Pb$_{2}$SSe (space group P3m1, #156) was studied in PW91, where its effective mass of electrons equals 0.28 m₀. the cation-first Al$_{4}$AsSb$_{3}$/GaIn$_{3}$As$_{4}$ interface with GaIn$_{3}$As$_{4}$ under +0% strain was studied in VASP (LAK) (remark: positive if it keeps its carrier in the second material), where its offset between the valence band maxima equals -0.181 eV and its ΔE$_{c}$ equals 0.721 eV. Sr$_{4}$SbNbS$_{8}$ (space group C2/m, #12) was studied in vdW-DF-C09 (remark: doubtful: it includes the strain energy of another functional's geometry), where its formation enthalpy equals -1.71 eV/atom. Ba$_{2}$SrWO$_{6}$ (barium strontium tungsten oxide) (space group R-3, #148) was studied in DFT-r2SCAN, where its density equals 6.73 g/cm^3, its formation energy with respect to competing phases equals -36 meV atom⁻¹ and its cohesion energy equals 6.08 eV/atom.